With r2SCAN+rVV10, we obtain for Br$_2$Cl$_4$OsRb$_2$ (space group Fmmm, no. 69) a mean combined spin moment of each Os atom and the polarization it induces of 2 μ_B. Calculations on CoTeY$_4$ (space group Pnma, no. 62) with r²SCAN yield a stiffness matrix element C$_{11}$ of 93.2 GPa, a stiffness matrix element C$_{12}$ of 44.3 GPa, a stiffness matrix element C$_{13}$ of 29.9 GPa, a stiffness matrix element C$_{22}$ of 90.6 GPa, a stiffness matrix element C$_{23}$ of 40.9 GPa and a stiffness matrix element C$_{33}$ of 81.3 GPa. With SCAN+rVV10, we obtain for ordered Si$_{1.5}$Ge$_{0.5}$C (space group Cmc2$_1$, no. 36) (+0.5% uniaxial strain along [100]) a direction-averaged hole mass m$_h$ (harmonic mean) of 0.571 m₀. With r²SCAN, we obtain for IrZn$_3$ (space group Pmmn, no. 59) a DOS at E$_F$ with SOC of 0.35 per eV per atom and an atomisation energy per atom including spin-orbit effects of 2.96 eV per atom.